Simulation summary

Crystal & Symmetry & Method & Result \\
\hline
orthorhombic Zn$_{5}$IrTi$_{2}$ & Pbam, no. 55 & r2SCAN meta-GGA & resistivity times mean free path along worst axis 46.4 ×10⁻¹⁶ Ω m² \\
HfFe2Al5 & I4/mmm & r2SCAN meta-GGA & resistivity times mean free path along worst axis 32.4 ×10⁻¹⁶ Ω m²; spin polarisation of current 48 % \\
tetragonal Pd$_{4}$Mg & I4/m, no. 87 & r2SCAN meta-GGA & resistivity times mean free path along worst axis 16.1 ×10⁻¹⁶ Ω m² \\
Ba6RhN2 & C2/m & r²SCAN+rVV10 & resistivity times mean free path along worst axis 124 ×10⁻¹⁶ Ω m²; spin polarisation of current 13 % \\
trigonal Cd$_{2}$KCs$_{3}$F$_{9}$ & P$\bar{3}$m1, no. 164 & r2SCAN meta-GGA & resistivity times mean free path along worst axis 217 ×10⁻¹⁶ Ω m²; spin polarisation of current -100 % \\
tetragonal Al$_{5}$Ga$_{2}$Ca$_{2}$ & P4/mmm, no. 123 & r2SCAN meta-GGA & resistivity times mean free path along worst axis 25.0 ×10⁻¹⁶ Ω m² \\
tetragonal CuVNb$_{6}$ & I4/mmm, no. 139 & r2SCAN meta-GGA & resistivity times mean free path along worst axis 24.7 ×10⁻¹⁶ Ω m² \\
orthorhombic Ga$_{3}$Pt$_{4}$Ca$_{2}$ & Cmce, no. 64 & r2SCAN meta-GGA & resistivity times mean free path along worst axis 22.7 ×10⁻¹⁶ Ω m² \\